r2SCAN with HSE06 band edges run on wurtzite ZnSe (P63mc), Cu on Zn's site (remark: further charges may be stable) finished: 300 K emission peak width (FWHM) for capture of a CBM electron by the 0 charge state = 0.24 eV
r2SCAN with HSE06 band edges run on Ga3InN4 (Cm), substitutional vanadium impurity at the Ga site, site 2a at 0.5 0 0.5 finished: 300 K emission peak width (FWHM) for capture of a VBM hole by the +1 charge state = 0.49 eV
r2SCAN with HSE06 band edges run on HfTiO4 (I41/a), interstitial H finished: 300 K emission peak width (FWHM) for capture of a VBM hole by the 0 charge state = 0.63 eV
r2SCAN with HSE06 band edges run on low clinoenstatite magnesium metasilicate, Si-on-Mg antisite, site 4e at 0.24 0.01 0.46 (remark: further charges may be stable) finished: 300 K emission peak width (FWHM) for capture of a VBM hole by the +1 charge state = 0.97 eV
r2SCAN with HSE06 band edges run on coesite (SiO2) (C2/c), Fe on Si's site, site 8f at 0.22 0.41 0.46 finished: 300 K emission peak width (FWHM) for capture of a CBM electron by the 0 charge state = 0.83 eV
r2SCAN with HSE06 band edges run on Ba2Mg(BO3)2 (R-3m), Mg on Ba's site finished: 300 K emission peak width (FWHM) for capture of a VBM hole by the -1 charge state = 0.70 eV
r2SCAN with HSE06 band edges run on Ca2Hf7O16 (R-3), vacant O site, site 6c at 0 0 0.43 (remark: further charges may be stable) finished: 300 K emission peak width (FWHM) for capture of a VBM hole by the 0 charge state = 0.66 eV
DFT-HSE06 run on wurtzite AlN (P63mc), Mo on Al's site finished: 300 K emission peak width (FWHM) for capture of a VBM hole by the 0 charge state = 0.59 eV
r2SCAN with HSE06 band edges run on orthorhombic tantalum(V) nitride, substitutional Co impurity at the Ta site, site 4c at 0 0.2 0.25 (remark: further charges may be stable) finished: 300 K emission peak width (FWHM) for capture of a CBM electron by the -1 charge state = 0.51 eV
r2SCAN with HSE06 band edges run on yttrium trifluoride (P63/m), Cu interstitial (remark: further charges may be stable) finished: 300 K emission peak width (FWHM) for capture of a CBM electron by the +2 charge state = 0.83 eV
r2SCAN with HSE06 band edges run on β-sodium gallate, substitutional N impurity at the O site, site 4a at 0.11 0.16 0.44 finished: 300 K emission peak width (FWHM) for capture of a VBM hole by the -1 charge state = 0.60 eV
r2SCAN with HSE06 band edges run on orthorhombic bismuth metasilicate (Cmc21), substitutional Cl impurity at the O site, site 8b at 0.25 0.49 0.22 (remark: further charges may be stable) finished: 300 K emission peak width (FWHM) for capture of a VBM hole by the 0 charge state = 0.63 eV
DD-RSH-CAM run on chalcopyrite AgInS2 (I-42d), Fe on In's site finished: 300 K emission peak width (FWHM) for capture of a VBM hole by the -1 charge state = 0.34 eV
r2SCAN+rVV10 with HSE06 band edges run on barium diselenide (C2/c), substitutional P impurity at the Se site finished: 300 K emission peak width (FWHM) for capture of a VBM hole by the -1 charge state = 0.38 eV
r2SCAN with HSE06 band edges run on Sr2ScGaO5 (Ima2), Ga on Sc's site finished: 300 K emission peak width (FWHM) for capture of a CBM electron by the +1 charge state = 0.70 eV
r2SCAN with HSE06 band edges run on Hf3O8Sn (P2), substitutional Al impurity at the Sn site finished: 300 K emission peak width (FWHM) for capture of a CBM electron by the 0 charge state = 0.73 eV
r2SCAN with HSE06 band edges run on weberite calcium pyroantimonate, substitutional Li impurity at the Ca site, site 4a at 0 0 0 (remark: further charges may be stable) finished: 300 K emission peak width (FWHM) for capture of a CBM electron by the 0 charge state = 0.71 eV
r2SCAN with HSE06 band edges run on lithium orthoniobate (I-43m), substitutional F impurity at the O site, site 24g at 0.12 0.12 0.64 finished: 300 K emission peak width (FWHM) for capture of a VBM hole by the 0 charge state = 0.72 eV
r2SCAN+rVV10 with HSE06 band edges run on CuGaLa2Se5 (Cmc21), substitutional F impurity at the Se site, site 4a at 0 0.31 0.34 finished: 300 K emission peak width (FWHM) for capture of a VBM hole by the -1 charge state = 0.43 eV
r2SCAN with HSE06 band edges run on BaClO2Sb (Cmcm), substitutional S impurity at the Cl site finished: 300 K emission peak width (FWHM) for capture of a CBM electron by the 0 charge state = 0.52 eV
r2SCAN with HSE06 band edges run on zinc gallate (Imma), vacant Zn site (remark: further charges may be stable) finished: 300 K emission peak width (FWHM) for capture of a CBM electron by the -1 charge state = 0.60 eV
DFT-HSE06 run on lutetia (Ia-3), native Lu interstitial (remark: further charges may be stable) finished: 300 K emission peak width (FWHM) for capture of a VBM hole by the +2 charge state = 0.60 eV
r2SCAN with HSE06 band edges run on CsPbAsO4 (P21/m), F on O's site, site 2e at 0.91 0.25 0.69 finished: 300 K emission peak width (FWHM) for capture of a CBM electron by the 0 charge state = 0.78 eV
r2SCAN+rVV10 with HSE06 band edges run on BiI5Sr4 (C2/m), substitutional Li impurity at the Sr site, site 4i at 0.5 0 0.76 (remark: further charges may be stable) finished: 300 K emission peak width (FWHM) for capture of a CBM electron by the 0 charge state = 0.32 eV
r2SCAN+rVV10 with HSE06 band edges run on I2K2ORb2 (I4/mmm), substitutional Ho impurity at the K site (remark: further charges may be stable) finished: 300 K emission peak width (FWHM) for capture of a VBM hole by the +1 charge state = 0.46 eV
r2SCAN with HSE06 band edges run on BaO3Sr2 (Immm), vacant O site, site 2d at 0.5 0 0.5 (remark: further charges may be stable) finished: 300 K emission peak width (FWHM) for capture of a VBM hole by the +1 charge state = 0.46 eV
r2SCAN with HSE06 band edges run on orthorhombic calcium titanium oxide, native Ti interstitial (remark: further charges may be stable; By its imaginary polar vibration the perfect crystal would distort at 0 K, and these numbers are for the undistorted form) finished: 300 K emission peak width (FWHM) for capture of a VBM hole by the +3 charge state = 0.67 eV
r2SCAN with HSE06 band edges run on CuHfS4Sc (Imma), substitutional Nb impurity at the Hf site finished: 300 K emission peak width (FWHM) for capture of a VBM hole by the 0 charge state = 0.26 eV
r2SCAN with HSE06 band edges run on MgO4Zn3 (Pmn21), vacant Zn site, site 2a at 0 0.83 0.5 finished: 300 K emission peak width (FWHM) for capture of a CBM electron by the -1 charge state = 0.51 eV
r2SCAN+rVV10 with HSE06 band edges run on BRbSe3 (P21/c), substitutional P impurity at the Se site, site 4e at 0.44 0.68 0.68 finished: 300 K emission peak width (FWHM) for capture of a CBM electron by the 0 charge state = 0.56 eV
DFT-HSE06 run on cubic aluminium phosphide, substitutional Si impurity at the P site finished: 300 K emission peak width (FWHM) for capture of a CBM electron by the 0 charge state = 0.38 eV
r2SCAN+rVV10 with HSE06 band edges run on P2PtS6 (C2), substitutional As impurity at the S site, site 4c at 0.24 0.16 0.24 finished: 300 K emission peak width (FWHM) for capture of a CBM electron by the +1 charge state = 0.45 eV